With HSE06 hybrid DFT, we obtain for C₅H₃ClCuN₂O₂ in Pbcm a calculated band gap of 2.94 eV.

Calculations on MnO₂ in Pbcn with r2SCAN+U yield an energy above hull of 18 meV/atom and a density of 5.28 g/cm³. As measured, MnO2 (pyrolusite, P42/mnm) has a density of 5.026 g/cm³ (given as specific gravity).

Calculations on Ag2CuMgF6 in P21/c with r2SCAN meta-GGA yield a gap slope with pressure of -7.1 meV/GPa, a calculated gap slope with log volume of 0.67 eV, a calculated least direct gap slope with log volume of 0.69 eV, a log moment slope with log volume of -0.01 and a hydrostatic bulk modulus of 93.6 GPa.

With r2SCAN shifted to the HSE06 gap, we obtain for OSeZr in P4/nmm a calculated onset above band gap of 0.50 eV, an onset of direct absorption at 10 per μm of 2.45 eV, a direct absorption at 589 nm of 4.2 per μm and an efficiency of an ideal solar cell 0.5 μm thick by direct absorption of 20.3 %.

Calculations on HgSnS in Cmcm with r2SCAN+rVV10 (remark: has imaginary modes) yield a most imaginary phonon frequency of -98 cm-1 and a highest phonon frequency of 291 cm-1.

Calculations on Cl₄F₂OsRb₂ in I4/mmm with r2SCAN+rVV10 yield a mean spins with what they induce (Os) of 2 μB.

With HSE06 + SOC, we obtain for CaIr₂P₂ in P3₂21 a undoped Seebeck coefficient (300 K) of -54 μV/K, a undoped Seebeck coefficient (600 K) of -66 μV/K and a undoped Seebeck coefficient (900 K) of -70 μV/K.

Calculations on C₁₁H₁₇NO₃ in P1 with r2SCAN+D4 (remark: doubtful) yield a hole mass (harmonic mean over directions) of 4.778 m_e.